Calculated properties

Formula & Space group & Method & E_surf [J/m2] \\
\hline
YPS₄ (100) & No. 142 & r²SCAN & 0.35 \\